La15MoO16Se4S8 (Pmm2) was studied in r2SCANh, where its volume of the unit cell (Z = 1) equals 900.7 Å³ and its volume per atom equals 20.47 Å³.

Y5AgSe2S2 (C2/m) was studied in r2SCAN meta-GGA, where its volume of the unit cell (20 atoms) equals 465.1 Å³.

InGeO (C2/c, monoclinic) was studied in r2SCAN meta-GGA, where its unit cell volume (Z = 24) equals 1454 Å³.

Within vdW-DF-cx, SnP (P-3m1) is found to have a cell volume V of 100.4 Å³ and a number of formula units Z of 2.

ZrCuSn (Pnma, orthorhombic) was studied in r2SCAN meta-GGA, where its volume of the unit cell (Z = 4) equals 223.6 Å³.

ReOs2 (Pnma, orthorhombic) was studied in r2SCAN meta-GGA, where its cell volume V equals 170.5 Å³ and its number of atoms in the cell equals 12.

Co2AlGe2 (P-3m1, trigonal) was studied in r2SCAN meta-GGA, where its unit cell volume equals 65.99 Å³ and its number of atoms in the cell equals 5.

Within r2SCAN meta-GGA, Ba12Lu23AgO48 (Pm, monoclinic) is found to have a cell volume V of 1258 Å³ and a number of atoms in the cell of 84.

Within r2SCAN meta-GGA, Cs2Ga2Sn3O10 (C2/m) is found to have a volume of the unit cell (34 atoms) of 469.5 Å³.

In3TiSn2N2 (P3m1, trigonal) was studied in GGA-PBEsol, where its unit-cell volume equals 152.9 Å³ and its number of formula units Z equals 1.

Bi3N5 (Imm2, orthorhombic) was studied in PET-OMat-S (machine-learned potential), where its unit cell volume equals 248.8 Å³ and its number of formula units Z equals 2.

CsCNS (Pnma, orthorhombic) was studied in GGA-PBE, where its unit cell volume (16 atoms) equals 458.5 Å³.

Within MACE-MPA-0 (machine-learned potential), NbRuAl2 (P4/mmm, tetragonal) is found to have a cell volume (4 atoms) of 60.57 Å³.

ZnGeAs2 (Pna2_1, orthorhombic) was studied in SG4, where its unit cell volume equals 356.5 Å³, its number of atoms in the cell equals 16 and its volume per atom equals 22.28 Å³.

Within r2SCAN+U, Sr2Pb2Cu2RuO8Cl (P4/mmm, tetragonal) is found to have a volume of the unit cell of 230.6 Å³ and a number of formula units Z of 1.

Within r2SCAN+rVV10, Fr2KYBr6 (Fm-3m, cubic) is found to have a unit cell volume of 1586 Å³ and a number of formula units Z of 4.

Within revPBE, GeSi7 (P-4m2, tetragonal) is found to have a cell volume V of 168.8 Å³ and a number of atoms in the cell of 8.

Ba2SrB18 (P4/mmm, tetragonal) was studied in r2SCAN meta-GGA, where its cell volume V (21 atoms) equals 228.9 Å³ and its volume per atom equals 10.90 Å³.

Within SevenNet-0 (machine-learned potential), MnNiAs (F-43m) is found to have a cell volume (12 atoms) of 173.6 Å³.

karrooite (MgTi2O5) (Cmcm) was studied in PET-MAD-S 1.6 (machine-learned potential), where its volume of the unit cell (32 atoms) equals 364.2 Å³ and its volume per atom equals 11.38 Å³.

ZrTaNbN3 (C2/c, monoclinic) was studied in DFT-LDA, where its conventional cell volume equals 258.8 Å³ and its number of atoms in the cell equals 24.

Within rev-vdW-DF2, Ga2AlBN4 (P3m1, trigonal) is found to have a volume of the unit cell (8 atoms) of 74.03 Å³ and a volume per atom of 9.253 Å³.

Within GGA-PBEsol, Hf3VFe4 (P4/mmm, tetragonal) is found to have a volume of the conventional unit cell (8 atoms) of 111.7 Å³.

La4MgMo2O12 (P-1, triclinic) was studied in r2SCAN+U, where its conventional cell volume (19 atoms) equals 259.2 Å³.